{"compound": "KHICl", "space_group": "Pm, no. 6", "method": "r2SCAN+rVV10", "ΔE_hull [meV per atom]": 57, "atomization energy per atom [eV/atom]": 2.63, "mass density [g/cm3]": 2.39, "ΔEf with SOC [eV/atom]": -1.112}
{"compound": "Pd2GeO6", "space_group": "C2/m, no. 12", "system": "at 300 K", "method": "r2SCAN+rVV10", "median speed of heat-carrying phonons along the lowest-κ direction [km s⁻¹]": 1.5, "median lifetime of heat-carrying phonons along the direction of lowest thermal conductivity [ps]": 44}
{"compound": "rhombohedral RbTbSe2(10-14)/cubic TaRuSb(110) interface", "method": "r2SCAN+rVV10", "work of separation [J/m^2]": 1.01, "shortest distance across the interface [Å]": 2.58, "potential step due to the interface dipole [eV]": -1.18}
{"compound": "AlBa3P3", "space_group": "Cmce, no. 64", "method": "r2SCAN+rVV10", "bandgap pressure coefficient αP [meV/GPa]": -38.2, "calculated band-gap deformation potential dE_g/d ln V [eV]": 1.72, "calculated hydrostatic deformation potential of the lowest direct gap (dE/d ln V) [eV]": 1.74, "K [GPa]": 45.0}